In8Ga (I4/mmm) by DFT (r2SCAN) → mean atoms-in-molecules (AIM) basin volume for In 25.6 Å³, mean atoms-in-molecules (AIM) basin volume for Ga 22.9 Å³
La2MgMoO6 (P2_1/c) by r²SCAN+U → band gap pressure coefficient -1.1 meV/GPa, calculated band gap volume deformation potential 0.18 eV, calculated hydrostatic deformation potential of the lowest direct gap (dE/d ln V) 0.05 eV, d(log moment)/d(log volume) 0.18, modulus of hydrostatic compression 155 GPa
Ba2Hf3S8 (C2/m) by r²SCAN+rVV10 → density of states effective mass for electrons 1.7 m_0, conduction band effective density of states N_c at 300 K 5.4e+19 cm^-3, energy separation between the two lowest conduction bands 0.05 eV, hole mass 1.8 m_0, hole DOS mass m_dh 3.5 m_0, VB effective density of states at 300 K 1.7e+20 cm^-3
Ba2LaOsO6 (C2/m) by DFT (r2SCAN) → formation energy -2.68 eV/atom
NiPt2Cu5 (Pbam) by DFT (r2SCAN) → unsigned on-site spin magnetic moment (Ni, w/ SOC) 0.67 Bohr magnetons, net spin moment with SOC 0.84 μB per formula unit
ordered ZnSe0.875S0.125 (F-43m), S(i) defect by hybrid DFT (HSE06) → FWHM at 300 K of the luminescence from electron capture by a centre of charge +1 0.38 eV
GaAl5As6 (P-4m2) by DFT-PBEsol → lowest q = 0 optical phonon frequency ν_opt (minus sign if imaginary) 59.15 cm-1, directionally averaged lattice thermal conductivity κ_L at 300 K 39.87 W m-1 K-1, κ_lat ⊥ c at 300 K 43.93 W m-1 K-1, κ_L,c(300 K) 31.75 W m-1 K-1, average lattice thermal conductivity of the isotopically pure crystal at 300 K 40.08 W m-1 K-1
ordered WIn0.5Ga0.5O4 (Imm2), under 3 GPa pressure by MACE-MPA-0 (machine-learned potential) → lowest q = 0 optical phonon frequency ν_opt (minus sign if imaginary) 75.31 cm-1
Ni3P2Se8 (P-3m1) by r²SCAN+rVV10 → formation energy -0.18 eV/atom
ZrGeTeSe3 (Cmc2_1) by r²SCAN+rVV10 shifted to the HSE06 gap → calculated absorption onset relative to the band gap 0.45 eV, direct absorption onset at α = 10 μm⁻¹ 2.17 eV, direct absorption coefficient at 589 nm 8.9 per μm, photovoltaic efficiency limit of a 0.5 μm film from direct optical transitions 22.1 %
PuSbI6 (C2) by r²SCAN+rVV10 → calculated smallest direct band-gap energy E_g,dir 1.03 eV, calculated E_g (with SOC) 0.89 eV
SrPtZn2Ga (Imm2) by DFT (r2SCAN) → interband imaginary permittivity ε″ at 0.5 eV 78, interband imaginary permittivity ε″ at 0.75 eV 51, interband imaginary permittivity ε″ at 1 eV 36, interband imaginary permittivity ε″ at 1.25 eV 24, interband imaginary permittivity ε″ at 1.5 eV 18, interband imaginary permittivity ε″ at 2 eV 12